{"compound": "Al3BC3", "space_group": "P63/mmc", "method": "the RPA on formation and cohesion (on r2SCAN's orbitals)", "random-phase-approximation (RPA) formation energy [eV atom⁻¹]": -0.28, "cohesive energy E_coh from ACFDT-RPA [eV atom⁻¹]": 5.51}